Calculated properties

Tl4SSe (P-1) by PET-MAD-S 1.6 (machine-learned potential) -> volume of the conventional unit cell 191.8 Å³, number of atoms in the cell 6
alumina (R3m) by PBE+D3 (remark: doubtful) -> volume of the conventional unit cell (hexagonal axes, Z = 3) 137.7 Å³, volume per atom 9.178 Å³
2H-vanadium diselenide (P63/mmc) by PBE+D3(BJ) -> volume of the unit cell 115.1 Å³, number of formula units Z 2
Sn3GeO8 (P3m1) by MACE-MPA-0 (machine-learned potential) -> unit cell volume 331.9 Å³, number of atoms in the cell 12
As3GaN4 (P3m1) by PBEsol -> conventional cell volume 129.1 Å³, number of atoms in the cell 8
Si2SnGe (P-4m2) by LAK -> unit cell volume 100.4 Å³, number of atoms in the cell 4, volume per atom 25.11 Å³
Sc2OCl (R-3m) by r2SCAN+rVV10 -> conventional cell volume (hexagonal axes, Z = 3) 176.8 Å³
HfSnTe2S2 (P2/m) by LDA -> unit cell volume (Z = 1) 156.2 Å³